GaAlO3 (space group #146) by GGA-PBEsol → unit cell volume (hexagonal axes, 30 atoms) 286.1 Å³
Y3AlN2 (space group #194) by r²SCAN → unit cell volume (12 atoms) 220.9 Å³, volume per atom 18.41 Å³
Sr2Rh4InGe3 (space group #115) by r²SCAN → unit cell volume 194.3 Å³, number of atoms in the cell 10
Mg2La3C (space group P2/m) by r²SCAN → unit cell volume 170.0 Å³, number of formula units Z 1, volume per atom 28.34 Å³